First-principles data

rock-salt TaC (Fm-3m) was studied in DFT (r2SCAN), where its conventional cell volume (8 atoms) equals 88.84 Å³.
Within hybrid DFT (HSE06), Pd2AuAl (#123) is found to have a unit cell volume (Z = 1) of 60.67 Å³.
TaMnIrZn (#119) was studied in DFT (r2SCAN), where its unit cell volume equals 118.6 Å³ and its number of formula units Z equals 2.
PrMg2PdPb (#139) was studied in DFT (r2SCAN), where its volume of the conventional unit cell (Z = 4) equals 468.0 Å³.
Within DFT (r2SCAN), RbAlTiO4 (#4) is found to have a unit cell volume of 258.4 Å³ and a number of atoms in the cell of 14.
Within HSE06+D3, BaSnF4 (P4/nmm) is found to have a volume of the conventional unit cell (12 atoms) of 202.0 Å³ and a volume per atom of 16.83 Å³.
Within DFT-PBE, Al6Se7 (#11) is found to have a conventional cell volume of 564.0 Å³ and a number of formula units Z of 2.
Fe5Co3 (#12) was studied in MEAM (force field), where its cell volume V (Z = 2) equals 184.1 Å³.